Calculated properties

1. BaCaO₈S₂ (space group R3̄): r²SCAN+D4 cell volume (hexagonal axes) 493.3 Å³, number of formula units Z 3